First-principles data

MnNb4O12 (space group P1) was studied in r²SCAN+U, where its elastic constant (C24) equals 20.0 GPa, its elastic constant (C25) equals -1.1 GPa, its elastic constant (C26) equals -3.3 GPa, its elastic constant (C34) equals 11.7 GPa, its elastic constant (C35) equals 8.4 GPa and its elastic constant (C36) equals 1.9 GPa.
S on Sb's site in alpha-AgSbS2 (space group C2/c) was studied in hybrid DFT (HSE06) (remark: further charges may be stable), where its transition level above valence band (+1/-1) equals 0.82 eV and its transition level below conduction band (+1/-1) equals 1.30 eV.
Within DFT (r2SCAN), NaO6OsYb2 (space group Pmn21) is found to have a nearest neighbours (Os–O) of 1.92 Å, a nearest neighbours (Na–O) of 2.14 Å and a nearest neighbours (Yb–O) of 2.20 Å.
C10H8N2S2 (space group C2221) was studied in hybrid DFT (HSE06), where its theoretical least direct gap equals 4.57 eV and its theoretical band gap with spin-orbit coupling equals 4.53 eV.
FTeY (space group P4/nmm) was studied in r²SCAN+rVV10, where its nearest neighbours (Y–F) equals 2.48 Å and its nearest neighbours (Y–Te) equals 3.10 Å.
Within r²SCAN with HSE06 band edges, a strontium vacancy in InO6Sr2Ta (space group P21/c) is found to have a transition level below conduction band (+2/+1) of 5.11 eV, a transition level above valence band (-1/-2) of 1.33 eV and a transition level below conduction band (-1/-2) of 4.52 eV.
PuAuBi2 (space group P4/nmm) was studied in r²SCAN+rVV10, where its colour CIELAB (L*) equals 81, its colour CIELAB (a*) equals -1, its colour CIELAB (b*) equals 1 and its colour CIELAB (C*) equals 1.
La4S3Sb (space group Pmmm) was studied in r²SCAN+rVV10, where its bulk modulus equals 76 GPa.
Al2Ba3Sn2 (space group Immm) was studied in DFT (r2SCAN), where its energy of formation equals -0.64 eV/atom.
Heusler Cu2InLu was studied in DFT (r2SCAN), where its highest phonon energy equals 22 meV.
Within DFT (PBEsol), CaCuLaPd (space group F-43m) (remark: without LO-TO splitting) is found to have a top optical phonon of 182 cm-1.
Ag3F8Zn (space group Cm) was studied in DFT (r2SCAN), where its electrons per atom (filled shells, Ag 4d) equals 9.3, its band centre from the valence band top (filled shells, Ag 4d) equals -2.50 eV, its electrons per atom (filled shells, Zn 3d) equals 9.9, its band centre from the valence band top (filled shells, Zn 3d) equals -4.10 eV, its electrons per atom (filled shells, F 2p) equals 5.7 and its band centre from the valence band top (filled shells, F 2p) equals -3.42 eV.
Within DFT (r2SCAN), Ge2MgTh2 (space group P4/mbm) is found to have an energy of the cheapest swap of two unlike atoms of 1.21 eV.
BaGe6N8 (space group Imm2) was studied in DFT (r2SCAN), where its mean electron mass equals 0.83 m_e.
Within DFT (r2SCAN), Ca2Ni3PdSn4 (space group P-4m2) is found to have a nearest neighbours (Ni–Sn) of 2.49 Å, a nearest neighbours (Pd–Sn) of 2.60 Å and a nearest neighbours (Ca–Sn) of 3.34 Å.
The (011) surface of MnIr3Al4 (space group Pmmm) (ending in half a plane of MnAl over IrAl) was studied in DFT (r2SCAN), where its mean surface energy equals 2.13 J/m² and its mean tensile surface stress averaged over directions equals 1.3 N/m.